## Sr2Ce2Ge2O in I4/mmm
r²SCAN results
Ce–O nearest-neighbor distance: 2.41 angstrom
Sr–O nearest-neighbor distance: 2.99 angstrom
Ce–Ge nearest-neighbor distance: 3.19 angstrom

## Au2RuO6 in No. 134
r²SCAN results
heat of formation: -0.39 eV/atom

## (C2H6)(CH4)(HCl)2(PBrF2) in No. 1, (0 0 1) surface
r²SCAN+rVV10 results
remark: perhaps lowered by a distortion
surface energy σ: 0.09 J/m^2

## Sc4PtGe3 in No. 25
r²SCAN results
CIE L*: 74
colour parameter a*: 4
color parameter b*: 5
C* (CIELAB color): 6

## Ba3Sb4 in Fdd2
r²SCAN+rVV10 results
total magnetic moment per atom: 0.00 Bohr magnetons per atom

## Li4Sr3Sb4 in No. 71
r²SCAN+rVV10 results
elastic stiffness C11: 84.9 GPa
elastic stiffness C12: 26.3 GPa
elastic stiffness C13: 13.0 GPa
elastic stiffness C22: 59.4 GPa
elastic stiffness C23: 14.0 GPa
elastic stiffness C33: 91.0 GPa

## BaGa2O4 in Pna21, (110) surface
r²SCAN results
surface energy σ: 0.85 J/m^2

## FeRu5Al4 in No. 123
r²SCAN results
highest spin moment in any atom-centred sphere: 3.07 μ_B

## Sc5Al2Bi in I4/mcm
r²SCAN results
average Sc Bader charge: 1.20 e
average Al Bader charge: -2.02 e
average Bi Bader charge: -1.98 e

## potassium metaantimonate in No. 148, for T = 600 K
r²SCAN results
third-order force as a percentage of the second-order force for classical thermal displacements: 19
four-phonon share of heat-carrying phonon scattering in per cent: 10
wave-like tunneling share of κ_L in percent: 11

## MgRuSn in Pmmm
LDA results
heat of formation: -0.14 eV/atom

## HfV2Ga4 in I4/mmm
r²SCAN results
main component V_zz of the EFG tensor at Hf: 17.1 ×10²¹ V/m²
hafnium electric field gradient (EFG) asymmetry parameter: 0.00
unsigned quadrupole coupling constant (QCC) of Hf: 1391 MHz
highest NQR transition frequency for Hf: 298 MHz
main component V_zz of the EFG tensor at V: -4.32 ×10²¹ V/m²
vanadium electric field gradient (EFG) asymmetry parameter: 0.00